With r2SCAN+rVV10, we obtain for a TaB<sub>2</sub> (10-11)/LaZn (110) stack an ideal work of separation of 2.54 J m-2, a minimum distance across the interface d<sub>min</sub> of 2.26 Å and a contact potential difference of 1.42 eV. With r2SCAN+rVV10, we obtain for a ZnSnP<sub>2</sub> (110)/cubic CdS (110) stack a work of separation W<sub>sep</sub> of 1.42 J m-2, a closest atomic contact across the interface of 2.37 Å and an interface dipole of -0.01 eV. With r2SCAN+rVV10, we obtain for an InAs (110)/TiPtGe (110) stack an ideal work of separation of 2.34 J m-2, a minimum distance across the interface d<sub>min</sub> of 2.55 Å and an interface dipole of -0.127 eV. Calculations on a PrPt<sub>2</sub> (100)/BaHCl (001) stack with r2SCAN+rVV10 (remark: this method failed a lab check: work of separation) yield an ideal work of separation of 0.60 J m-2. With r2SCAN+rVV10, we obtain for a LaS (100)/NbRuSb (110) stack (remark: this method failed a lab check: work of separation) an ideal work of separation of 1.84 J m-2. Calculations on a LiTl (111)/Pb<sub>2</sub>ZrTiO<sub>6</sub> (110) [perovskite (100)] stack with r2SCAN+rVV10 (remark: this method failed a lab check: work of separation) yield an ideal work of separation of 1.28 J m-2. Calculations on Ag(001) on MgCO3(10−14) (calcite structure) with r2SCAN+rVV10 (remark: this method failed a lab check: a work of adhesion's change between two substrates) yield an ideal work of separation of 0.47 J m-2, a work of adhesion (limited to the metal's work of cohesion) of 0.47 J m-2 and a contact angle of 129 °. With r2SCAN+rVV10, we obtain for an Al<sub>3</sub>Sc (111) coating on MgWO<sub>4</sub> (010) (wolframite structure) (remark: this method failed its lab check) an ideal work of separation of 0.73 J m-2, a work of adhesion (limited to the metal's work of cohesion) of 0.73 J m-2 and a contact angle of 121 °. Calculations on Ni(001) on ZrN(001) (rock salt structure) with r2SCAN+rVV10 yield an ideal work of separation of 3.28 J m-2, a work of adhesion (limited to the metal's work of cohesion) of 3.28 J m-2, a contact angle of 83 ° and an interfacial distance of 2.17 Å. With r2SCAN+rVV10, we obtain for a PtCoO<sub>2</sub> (0001)/InSe (0001) (P-6m2) stack, fit 2 (remark: this method failed a lab check: work of separation) an ideal work of separation of 1.98 J m-2. Calculations on a Ba<sub>2</sub>In<sub>2</sub>O<sub>5</sub> (100)/Cu<sub>2</sub>ZnGeTe<sub>4</sub> (001) stack with r2SCAN+rVV10 yield an ideal work of separation of 1.94 J m-2, a minimum distance across the interface d<sub>min</sub> of 1.71 Å and an interface dipole of -1.18 eV. With r2SCAN+rVV10, we obtain for a rhombohedral Al<sub>2</sub>O<sub>3</sub> (0001)/InP (111)A stack, fit 2 an ideal work of separation of 1.12 J m-2, a minimum distance across the interface d<sub>min</sub> of 2.36 Å and an interface dipole of -0.694 eV. With r2SCAN+rVV10, we obtain for a MnSe (100)/V<sub>2</sub>MoO<sub>8</sub> (010) stack an ideal work of separation of 1.18 J m-2 and a minimum distance across the interface d<sub>min</sub> of 2.17 Å. Calculations on a Ti<sub>2</sub>GaN (0001)/GdGaO<sub>3</sub> (110) stack with r2SCAN+rVV10 (remark: this method failed a lab check: work of separation) yield an ideal work of separation of 3.60 J m-2. With r2SCAN+rVV10, we obtain for a CuAlTe<sub>2</sub> (001)/hexagonal MoTe<sub>2</sub> (0001) stack an ideal work of separation of 0.170 J m-2, a minimum distance across the interface d<sub>min</sub> of 3.79 Å and an interface dipole of 0.0734 eV. Calculations on P63/mmc Ti2AlN(0001) on F-43m InAs(111)A with r2SCAN+rVV10 (remark: this method failed a lab check: work of separation) yield an ideal work of separation of 3.44 J m-2.